## MgNi<sub>2</sub>Ga (P4/mmm, No. 123)
MACE-MPA-0 (machine-learned potential) results
volume of the unit cell: 52.94 Å³
number of atoms in the cell: 4

## ditantalum pentoxide (Cm, No. 8)
MACE-MPA-0 (machine-learned potential) results
cell volume V (42 atoms): 554.9 Å³